Calculated properties

Calculations on Y2Ag2Te3Se (Cm) with GGA-PBEsol (remark: doubtful) yield a mean high-frequency relative permittivity of 11.68 and a zero-frequency electronic refractive index (directional average) of 3.418.
With r²SCAN+rVV10, we obtain for chromium arsenide (CrAs) (P6_3/mmc) a ΔE_f of -0.41 eV/atom.